Simulation summary

Within r2SCAN, CuTaO₃F [#2] is found to have an upper limit of the phonon spectrum of 1016 cm⁻¹, a highest LO phonon frequency at Γ of 1016 cm⁻¹, an average phonon frequency ⟨ω⟩ of 352 cm⁻¹, a θD (from mean phonon frequency) of 676 K, a widest gap in the phonon density of states of 115 cm⁻¹ and an E_ZPE of 65.5 meV atom⁻¹.